Computed values

At the DFT (PBEsol) level, CsUHfTe5 (Pmma) (remark: another spin order may be lower) shows a magnetic moment of 1.80 μB/formula unit. At the r2SCAN+U level, CuSnF6 (P-1) (remark: the magnetic order is undecided) shows a magnetic moment of 0.00 μB/formula unit. At the HSE06 hybrid DFT level, V2Pd5 (#15) (remark: another spin order may be lower) shows a magnetic moment of 4.79 μB/formula unit. According to r2SCAN meta-GGA, Cs2OsO4 (#189) has a magnetic moment of 0.00 μB/formula unit. At the r2SCAN meta-GGA level, ThNpO4 (#227) shows a magnetic moment of 3.0 μB/formula unit. According to r2SCAN meta-GGA, SrCd2P2 (#164) has a magnetic moment of 0.00 μB/formula unit. According to r2SCAN meta-GGA, CoB (cobalt monoboride) (#194) has a magnetic moment of 0.00 μB/formula unit. At the r2SCAN meta-GGA level, Hg3In (#221) shows a magnetic moment of 0.00 μB/formula unit. According to r2SCAN meta-GGA, Ba4ZnIr2O10 (#36) has a magnetic moment of 0.00 μB/formula unit. At the r2SCAN meta-GGA level, NbMo2Cr (#216) shows a magnetic moment of 0.62 μB/formula unit. According to r2SCAN meta-GGA, NaMgAlF6 (#74) has a magnetic moment of 0.00 μB/formula unit. At the PBE+U level, K3Co2NiF9 (#166) (remark: another spin order may be lower) shows a magnetic moment of 8.00 μB/formula unit. According to r2SCAN meta-GGA, Na2MgMnSe4 (C2/m) has a magnetic moment of 3.01 μB/formula unit. At the PBEsol+SOC level, LiCuRuBr6 (#146) (remark: another spin order may be lower) shows a magnetic moment of 1.97 μB/formula unit. According to r2SCAN meta-GGA, Mn3Cr2O8 (C2/m) has a magnetic moment of 0.46 μB/formula unit. According to AM05, Pd5Ni (P4/mmm) has a magnetic moment of 2.06 μB/formula unit. At the r2SCANh level, ScIrO4 (#14) shows a magnetic moment of 0.00 μB/formula unit. According to DFT (PBEsol), Cu5Zn2O7 (#12) has a magnetic moment of 0.20 μB/formula unit. At the BLYP level, VMn2Tl (#225) (remark: doubtful; another spin order may be lower) shows a magnetic moment of 4.49 μB/formula unit. At the DFT (PBEsol) level, CrTi5ZrN7 (#160) (remark: another spin order may be lower) shows a magnetic moment of 2.08 μB/formula unit. At the r2SCAN meta-GGA level, Sc3S4 (#220) shows a magnetic moment of 0.00 μB/formula unit. According to r2SCAN meta-GGA, Li5Ni3Ga4 (#164) has a magnetic moment of 0.00 μB/formula unit. At the r2SCAN meta-GGA level, BaCoIn4 (Pmma) shows a magnetic moment of 0.00 μB/formula unit. At the r2SCAN+U level, CaPu2F11 (#72) shows a magnetic moment of 7.0 μB/formula unit.